DFT results

Crystal & Space group & Functional & Result \\
\hline
YMg2ZrAu4 & P4/mmm & r2SCAN meta-GGA & SC gap 0.26 meV; relative variation of the superconducting energy gap Δ 43 %; London length λ$_{L}$ 46 nm; ξ 320 nm; γ (with electron-phonon mass enhancement) 17 mJ/(K² mol of formula units); density of states at the Fermi level for both spins 0.52 per eV per atom \\
orthorhombic Ru$_{2}$Si & Pnma & r2SCAN meta-GGA & SC gap 0.13 meV; London length λ$_{L}$ 65 nm; ξ 350 nm; γ (with electron-phonon mass enhancement) 7.2 mJ/(K² mol of formula units); density of states at the Fermi level for both spins 0.70 per eV per atom; plasma frequency 3.6 eV \\
orthorhombic LaPdCuAl$_{5}$ & Imm2 & r2SCAN meta-GGA & SC gap 0.019 meV; London length λ$_{L}$ 51 nm; ξ 5200 nm; γ (with electron-phonon mass enhancement) 8.2 mJ/(K² mol of formula units); density of states at the Fermi level for both spins 0.32 per eV per atom; plasma frequency 4.5 eV \\
hexagonal BaPd$_{5}$ & P6/mmm & r2SCAN meta-GGA & SC gap 0.019 meV; London length λ$_{L}$ 55 nm; ξ 3100 nm; γ (with electron-phonon mass enhancement) 18 mJ/(K² mol of formula units); density of states at the Fermi level for both spins 0.90 per eV per atom; plasma frequency 4.2 eV \\
tetragonal La$_{2}$NiSb$_{4}$ & P-4m2 & r2SCAN meta-GGA & SC gap 0.031 meV; London length λ$_{L}$ 65 nm; ξ 2500 nm; γ (with electron-phonon mass enhancement) 12 mJ/(K² mol of formula units); density of states at the Fermi level for both spins 0.52 per eV per atom; plasma frequency 3.6 eV \\